According to hybrid DFT (HSE06), Mg2Cd5STe6 (space group R3m, no. 160) has a unit cell volume (hexagonal axes) of 1399 Å³ and a number of formula units Z of 3.
According to DFT-PBEsol, CaCd2 (space group P6/mmm, no. 191) has a unit cell volume of 74.09 Å³ and a number of atoms in the cell of 3.
According to PET-MAD-S 1.6 (machine-learned potential), zinc-blende SiGe has a unit cell volume of 171.3 Å³, a number of formula units Z of 4 and a volume per atom of 21.41 Å³.
At the DFT (r2SCAN) level, Pt8Zn (space group R-3, no. 148) shows a cell volume V (hexagonal axes) of 407.4 Å³ and a number of atoms in the cell of 27.
According to DFT (r2SCAN), La2SnSe (space group R-3m, no. 166) has a unit cell volume (hexagonal axes, 12 atoms) of 390.1 Å³.
At the PET-OMAD-S (machine-learned potential) level, ordered Ge0.5Sn0.5 (space group Pmna, no. 53) shows a unit-cell volume of 226.4 Å³ and a number of atoms in the cell of 8.
At the r²SCAN+rVV10 level, Mo4S2Se5Te (space group P3m1) shows a cell volume (12 atoms) of 246.8 Å³.
According to DFT-PBEsol, TaW4MoN6 (space group P3m1, no. 156) has a cell volume of 141.0 Å³ and a number of atoms in the cell of 12.
According to DFT (r2SCAN), CaPtIn4 (space group Cmcm) has a unit cell volume of 566.6 Å³ and a number of atoms in the cell of 24.
At the DFT (r2SCAN) level, 2H-LiTaS2 (space group P6_3/mmc, no. 194) shows a unit-cell volume of 125.4 Å³, a number of formula units Z of 2 and a volume per atom of 15.67 Å³.
At the r²SCAN+rVV10 level, C26H31NO4 (space group P1, no. 1) shows a unit cell volume (Z = 1) of 518.9 Å³.
According to hybrid DFT (HSE06), Al2O3 (space group C2/c) has a unit cell volume (Z = 4) of 231.9 Å³.
At the DFT-PBEsol level, Mn2Co3Ge (space group P-3m1) shows a unit cell volume (6 atoms) of 67.41 Å³.
According to rev-vdW-DF2, BeCu2GeS4 (space group I-4) has a unit cell volume of 276.5 Å³, a number of formula units Z of 2 and a volume per atom of 17.28 Å³.
At the PET-MAD-S 1.6 (machine-learned potential) level, WPd2In (space group P4/mmm, no. 123) shows a cell volume V of 64.53 Å³ and a number of atoms in the cell of 4.
At the DFT-PBEsol level, ordered ZnS0.5Te0.5 (space group R3m, no. 160) shows a unit cell volume (hexagonal axes, 12 atoms) of 281.1 Å³.
According to r²SCAN+U, α-iron(III) oxyhydroxide has a unit cell volume of 139.5 Å³ and a number of formula units Z of 4.
At the DFT (LDA) level, rock-salt HfN (space group Fm-3m) shows a unit cell volume (8 atoms) of 89.23 Å³.
According to r²SCAN+rVV10, Li2InAs (space group Fm-3m, no. 225) has a cell volume of 288.0 Å³ and a number of atoms in the cell of 16.
According to HISS, Pb3Sn2S5 (space group R-3m, no. 166) has a conventional cell volume (hexagonal axes, Z = 3) of 767.6 Å³ and a volume per atom of 25.59 Å³.
At the PET-MAD-S 1.6 (machine-learned potential) level, AuLiTe4 (space group P2/c, no. 13) shows a unit cell volume (12 atoms) of 359.1 Å³ and a volume per atom of 29.92 Å³.
According to hybrid DFT (HSE06), Zn2ZrON2 (space group P6_3mc, no. 186) has a cell volume of 146.2 Å³ and a number of formula units Z of 2.
According to DFT (r2SCAN), RuIrCuSi (space group F-43m) has a cell volume of 200.8 Å³ and a number of atoms in the cell of 16.
According to RPBE, HfCrN2 (space group P-6m2, no. 187) has a unit-cell volume of 42.49 Å³, a number of formula units Z of 1 and a volume per atom of 10.62 Å³.
According to DFT-PBEsol, Zn5S4Se (space group Cm, no. 8) has a unit-cell volume of 396.7 Å³ and a number of formula units Z of 2.
According to vdW-DF-cx, As2SSe2 (space group C2/m) has a unit cell volume of 466.0 Å³ and a number of formula units Z of 4.
At the DFT-PBEsol level, Lu2VAsO8 (space group I-4m2) shows a volume of the unit cell (24 atoms) of 304.4 Å³ and a volume per atom of 12.68 Å³.
At the GFN1-xTB (tight binding) level, SnGe3 (space group P-4m2, no. 115) shows a cell volume of 104.3 Å³ and a number of formula units Z of 1.
At the SOGGA level, TiTaW4 (space group F-43m) shows a conventional cell volume of 405.1 Å³ and a number of atoms in the cell of 24.
At the DFT-PBEsol level, Pb4SnSe5 (space group R-3m, no. 166) shows a volume of the conventional unit cell (hexagonal axes, 30 atoms) of 839.9 Å³.
At the MS1 level, Rb2ZrCl2I4 (space group C2/m, no. 12) shows a cell volume V (18 atoms) of 736.5 Å³.
According to MACE-MPA-0 (machine-learned potential), EuCo2Ge2 (space group I4/mmm, no. 139) has a volume of the unit cell (Z = 2) of 169.6 Å³ and a volume per atom of 16.96 Å³.